DFT results

[DFT (LDA)] Ti2Cu3 (I4/mmm): magnetic moment = 0.00 μB/formula unit
[DFT (r2SCAN)] orthorhombic perovskite strontium hafnate (Pnma): magnetic moment = 0.00 μB/formula unit